Computed values

Within DFT (r2SCAN), Hf6FeBi2 (P-62m) is found to have a log moment slope with log volume of 2.76 and a hydrostatic bulk modulus of 113 GPa.
Within DFT (r2SCAN), TiCo4In (F-43m) is found to have a log moment slope with log volume of 1.25 and a hydrostatic bulk modulus of 151 GPa.
Ce3Ru4Al12 (P6_3/mmc) was studied in DFT (r2SCAN), where its log moment slope with log volume equals 3.53 and its hydrostatic bulk modulus equals 120 GPa.
Ni8P (I4/mmm) was studied in DFT (r2SCAN), where its log moment slope with log volume equals 1.58 and its hydrostatic bulk modulus equals 219 GPa.
Y2FeCu (Amm2) was studied in DFT (r2SCAN), where its log moment slope with log volume equals 0.75 and its hydrostatic bulk modulus equals 66.0 GPa.
Ba8PtGa2 (C2/m) was studied in r2SCAN+rVV10, where its log moment slope with log volume equals 0.28 and its hydrostatic bulk modulus equals 12.0 GPa.
Within DFT (r2SCAN), Co4NiRhIr2 (P4/mmm) is found to have a log moment slope with log volume of 0.46 and a hydrostatic bulk modulus of 236 GPa.
Within DFT (r2SCAN), CoRh3Pt2 (C2/m) is found to have a log moment slope with log volume of 1.77.
Within DFT (r2SCAN), Mn4Pd5Cu (Pmmm) is found to have a log moment slope with log volume of 0.39 and a hydrostatic bulk modulus of 146 GPa.
FeZn2 (I41/amd) was studied in DFT (r2SCAN), where its log moment slope with log volume equals 0.58 and its hydrostatic bulk modulus equals 124 GPa.
MnSc3O7 (P21) was studied in r2SCAN+U, where its log moment slope with log volume equals 0.41 and its hydrostatic bulk modulus equals 183 GPa.
Within DFT (r2SCAN), CoPd6Ag (P4/mmm) is found to have a log moment slope with log volume of 0.53 and a hydrostatic bulk modulus of 165 GPa.